DFT results

Co2HfGe in Fm-3m, compare: mixture | GGA-PBEsol | V_PBEsol: 13.22 Å3/atom | PBEsol formation enthalpy ΔHf at 0 K: -0.479 eV per atom | maximum atomic moment m_max at the PBEsol level: 1.01 μ_B